Simulation summary

| Compound | Space group | Case | Functional | n-type power factor anisotropy at 600 K (AMSET, best-axis peak over worst-axis value at the same doping) | zT_max (n-type, 600 K, assumed κ_lat) | Conduction-band deformation potential [eV] | ion-clamped dielectric constant passed to AMSET |
|---|---|---|---|---|---|---|---|
| Tl2InGaTe4 | P4/nbm | temperature: 600, carriers: electrons, doping: 19 | r2SCAN meta-GGA | 1.6 | 0.61 | 1.5 | 11.5 |